Calculated properties

O4RhSb (No. 14), T/K = 600 by r2SCAN -> phonon frequency at which cumulative κ_lat reaches 50% of the total 108 cm⁻¹, phonon frequency at which cumulative κ_lat reaches 90% of the total 248 cm⁻¹
ordered Sb2Se2.625S0.375 (No. 2) by r²SCAN with independent particles and HSE06's gap -> variation of the optical absorption onset with polarisation 0.17 eV, IPA optical dielectric constant 16.63, maximum theoretical power conversion efficiency (PCE) of a solar absorber layer 500 nm thick 30.7 %, α at λ = 589 nm 29.28 per μm
MnRuTaZr (No. 99) by r2SCAN -> Ta–Mn nearest-neighbor distance 2.65 Å, Ta–Ru nearest-neighbor distance 2.73 Å, Zr–Mn nearest-neighbor distance 2.76 Å
Rb2CdP2S6 (P21/c) by r²SCAN+rVV10 -> barycentre of the filled part of the S 3p band referenced to the valence band edge Ev -1.97 eV